DFT results

Ba2NiWO6 (Fm-3m) by rev-vdW-DF2 -> Ni spin moment 1.55 μB [expt.: ordered moment 2.3 μB (perovskite, for Ni, neutron diffraction)]
Br₂Cl₄TeTl₂ (I4/mmm) by GLLB-SC -> calculated energy band gap 3.57 eV
silver gold antimonide AgAu₅Sb₆ (C2/m) by r²SCAN -> unscreened intraband plasma energy 7.28 eV, minimum unscreened plasma energy over polarizations 6.90 eV, position of the lowest plasmon resonance 9.59 eV, plasmonic quality factor −ε1/ε2 at 633 nm 1.3, solar absorptance at zero transmittance 17 %, visible light transmittance of a 10 nm film 19 %
Sr2La4P3O2 (I4/mmm) by r2SCAN+rVV10 -> average Bader volume per Sr atom 21.3 Å^3, average Bader volume per La atom 22.1 Å^3, average Bader volume per P atom 38.5 Å^3, average Bader volume per O atom 13.7 Å^3
cesium rubidium chromium bromide Cs₃RbCr₂Br₉ (P3̄m1) by r2SCAN+U+rVV10 shifted to the HSE06 gap -> ordinary refractive index at 589 nm 1.90, nc(589 nm) 1.85
cubic double perovskite AgCs₂I₆Sb by r2SCAN+rVV10 -> electric field gradient (EFG) Vzz at cesium nuclei 0.00 ×10²¹ V/m², electric field gradient (EFG) Vzz at silver nuclei 0.00 ×10²¹ V/m², electric field gradient (EFG) Vzz at antimony nuclei 0.00 ×10²¹ V/m², electric field gradient (EFG) Vzz at iodine nuclei 50.3 ×10²¹ V/m², quadrupole asymmetry parameter for iodine 0.00, magnitude of the I quadrupole coupling constant 836 MHz
platinum tin sulfide PtSnS₄ (C2/m), T = 300 K by r2SCAN+rVV10 -> lattice thermal conductivity along the a axis 3.7 W m-1 K-1, LTC along the b-axis 45 W m-1 K-1, LTC along the c-axis 36 W m-1 K-1
intermetallic Mg₃RhIn (Cmcm) by r²SCAN -> first-neighbor distance r(Rh–In) 2.64 Å, first-neighbor distance r(Mg–Rh) 2.70 Å
Pm-3m NdCd(110) on C2/m Y2Si2O7(110) by r2SCAN+rVV10 (remark: this method failed a lab check: work of separation) -> separation work 1.14 J m⁻²
YHfNO2 (I212121) by HSE -> calculated energy band gap 3.65 eV
MnS2 (P-3m1), sheet, 1 layer by rVV10 -> cleavage energy Ecl 0.43 J m⁻²
copper niobium oxide CuNbO₃ (P2₁/c) by r²SCAN -> calculated energy band gap 0.83 eV [expt.: CuNbO3 (monoclinic, C2/m): band gap 2.0 eV]
SrAu2O4 (I41/a) by r²SCAN -> specific heat c at room temperature 0.256 J/(g K)
Cm₂O₂S (P3̄m1) by r²SCAN -> absolute local spin moment on curium including SOC 6.18 μB
montebrasite (AlHLiO₅P) by BLYP -> low-frequency dielectric constant 7.8
H₂STeY₂ (P3̄m1), in the La₂STeH₂ lattice by GGA-PBEsol -> average nearest-neighbour interatomic distance 2.607 Å, average distance from the Y site to its 3 nearest neighbors 2.368 Å
hafnium tantalum nitride HfTa₃N₆ (P2₁/m) by r²SCAN (remark: metallic, and in good metals electrons carry most of the heat) -> Pugh ratio (K/G) 2.00, longitudinal sound velocity 6.38 km/s, shear wave velocity 3.50 km/s, average speed of sound 3.90 km/s, θD 524 K, κL,min 1.5 W m-1 K-1
intermetallic Ru₂TiSn (P4/mmm) by r²SCAN -> electric field gradient (EFG) Vzz at ruthenium nuclei -2.60 ×10²¹ V/m², quadrupole asymmetry parameter for ruthenium 0.91, magnitude of the Ru quadrupole coupling constant 29.0 MHz, highest-frequency Ru NQR line 7.77 MHz, electric field gradient (EFG) Vzz at titanium nuclei -2.13 ×10²¹ V/m², quadrupole asymmetry parameter for titanium 0.00
CuGeO₃ (R3̄) by r²SCAN -> vibrational contribution to the free energy at 50 K 73 meV/atom, vibrational contribution to the free energy at 100 K 71 meV/atom, vibrational contribution to the free energy at 200 K 61 meV/atom, vibrational contribution to the free energy at 298 K 44 meV/atom, vibrational contribution to the free energy at 600 K -42 meV/atom, vibrational contribution to the free energy at 1000 K -210 meV/atom
intermetallic ScRuCuIn (Pmmm) by r²SCAN -> mean interband ε″ (800–2500 nm) 21
2H-MoS₂ (P6₃/mmc) by r2SCAN and r2SCAN+rVV10 -> electronic dielectric constant 11.7, phonon contribution to the static permittivity 0.08, refractive index n 3.42, Δn 1.464, electronic zero-frequency reflectivity R(0) 0.300, optical polarizability 10.2 Å³ per formula unit [expt.: electronic permittivity 15.2 (2H, in the basal plane, infrared reflectivity), refractive index 4.7 (hexagonal, at 589 nm, single value for anisotropic crystal), size of the birefringence 2.3 (single crystal)]
FeSn4 (P4/mcc), +0.5% biaxial strain in the (001) plane by r²SCAN (remark: doubtful) -> mean atomic volume 22.9 Å3/atom
Al₃Ga₅SSe₇ (P3m1) by r²SCAN -> electron effective mass 0.28 m0
Rb2AlTe3O12 (R-3m) by r²SCAN -> average Bader volume per Rb atom 26.6 Å^3, average Bader volume per Al atom 3.1 Å^3, average Bader volume per Te atom 8.4 Å^3, average Bader volume per O atom 14.2 Å^3
Tl2Te3O7 (P-1) by r²SCAN -> shear modulus μ 14.7 GPa, Young's modulus (Y) 36.5 GPa, Poisson's ratio 0.24, density ρ 6.77 g/cc, K 22.2 GPa, Ranganathan–Ostoja-Starzewski anisotropy index 1.6
TaCo3CuAs4 (Pm) by r2SCAN+rVV10 -> ΔHf -0.22 eV atom⁻¹
C29H28O4 (I-4) by r2SCAN with spin–orbit coupling -> energy separation of the spin-split valence bands 0.00 meV, conduction-electron spin splitting 0.00 meV
intermetallic La₂Pt₆Sn (C2/m) by r²SCAN -> unscreened intraband plasma energy 3.24 eV, minimum unscreened plasma energy over polarizations 2.97 eV, position of the lowest plasmon resonance 12.16 eV, plasmonic quality factor −ε1/ε2 at 633 nm 0.09, solar absorptance at zero transmittance 44 %, visible light transmittance of a 10 nm film 24 %
double perovskite Ca₃O₆Te by r²SCAN -> first-neighbor distance r(Te–O) 1.92 Å, first-neighbor distance r(Ca–O) 2.26 Å
SrRh2(P2O7)2 (P-1), holes by HSE06 with spin–orbit coupling -> S at carrier concentration 1e+18 cm⁻³ and T = 900 K 775 uV/K, S at carrier concentration 1e+19 cm⁻³ and T = 900 K 577 uV/K, S at carrier concentration 1e+20 cm⁻³ and T = 900 K 378 uV/K, S at carrier concentration 1e+21 cm⁻³ and T = 900 K 182 uV/K
CdHgSSe (R3̄m), (2+2) SL by PET-OMAD-S (machine-learned potential) -> mean atomic volume 21.3 Å3/atom
BiLaO₆PbZr (R3) by vdW-DF2 -> electron effective mass 0.99 m0